Computed values

1. In5P3Sb2 (Imm2), +3% biaxial strain in the (001) plane: HSE calculated minimum direct band gap 0.304 eV
2. Sr$_{2}$TaNO$_{3}$ (Immm), under biaxial strain of +1.5% in the (001) plane: RS-DDH calculated minimum direct band gap 1.857 eV
3. C$_{16}$H$_{11}$BrO (P2$_{1}$/c), at p = 3 GPa: HISS calculated minimum direct band gap 2.677 eV
4. Hg2Be3Se3Te2 (Cm), -2% uniaxial strain along [010]: r²SCAN calculated minimum direct band gap 0.719 eV
5. CsRb$_{2}$Ir$_{3}$S$_{6}$ (Cm), under biaxial strain of +1% in the (001) plane: vdW-DF calculated minimum direct band gap 1.494 eV
6. BiSb3P4O4 (P1): HSE06+D3(BJ) calculated minimum direct band gap 1.091 eV
7. CO$_{2}$ (Cmce), at p = 1 GPa: optB86b-vdW calculated minimum direct band gap 7.175 eV
8. CaBe$_{2}$N$_{2}$ (100) surface (I4/mcm), film 5.5 angstroms in thickness: HSE calculated minimum direct band gap 2.790 eV
9. CaPb$_{3}$Ge$_{2}$O$_{8}$ (C2): r²SCAN calculated minimum direct band gap 3.403 eV
10. TaRuCoZn (F$\bar{4}$3m): HISS (remark: doubtful) calculated minimum direct band gap 0.554 eV
11. Sc3GaN4 (Pmmm), +1.6% biaxial strain in the (010) plane: vdW-DF-cx calculated minimum direct band gap 0.476 eV
12. SrMgSe$_{2}$ (R$\bar{3}$m), biaxially strained by +1.5% in the (0001) plane, cell otherwise fixed: vdW-DF3-opt1 calculated minimum direct band gap 2.098 eV
13. Cs$_{3}$RbOI$_{2}$ (Immm), biaxially strained by +2% in the (001) plane, cell otherwise fixed: PBE0 calculated minimum direct band gap 2.730 eV
14. PbCd$_{2}$STe$_{2}$ (Imm2), biaxially strained by +1.5% in the (001) plane, cell otherwise fixed: GGA-PBEsol calculated minimum direct band gap 1.188 eV
15. Mg3Cd2HgTe6 (Cm), +3% uniaxial strain along [100]: M06-SX calculated minimum direct band gap 1.875 eV
16. Cu2SnCl6 (R-3): TM calculated minimum direct band gap 0.951 eV
17. K$_{2}$Te (P4/nmm): DD-RSH-CAM calculated minimum direct band gap 3.362 eV
18. rock-salt GaN (Fm-3m), (110) surface, 13.4 Å film: EV93 (remark: doubtful: the gap is so narrow that the bands may be crossed or inverted) calculated minimum direct band gap 0.094 eV; vs experimental value: bulk GaN (hexagonal, P63mc): band gap 3.4 eV
19. ordered Mg$_{0.8}$Cd$_{0.2}$S$_{0.8}$Te$_{0.2}$ (I4/m): HSE calculated minimum direct band gap 2.325 eV
20. TeAsCl (P6$_{3}$mc), -1.2% [1$\bar{1}$00] uniaxial strain: DD-RSH-CAM calculated minimum direct band gap 1.888 eV
21. Rb$_{2}$CsNbO$_{4}$ (I$\bar{4}$2m): evGW0@r2SCAN calculated minimum direct band gap 5.466 eV
22. CS$_{2}$ (Cmce), under biaxial strain of -2.4% in the (001) plane: DFT-LDA (remark: doubtful: it relaxed to a cell whose proportions differ from the given one's by over 8%) calculated minimum direct band gap 2.383 eV
23. ordered MgTe$_{0.2}$Se$_{0.8}$ (Immm): HSE12 calculated minimum direct band gap 1.887 eV, m$_{h}$* (harmonic average over directions) 0.429 mₑ
24. SnO (Pca2$_{1}$), at p = 2 GPa: rVV10 calculated minimum direct band gap 2.341 eV; vs experimental value: SnO (P4/nmm) at ambient pressure: smallest direct gap 2.27 eV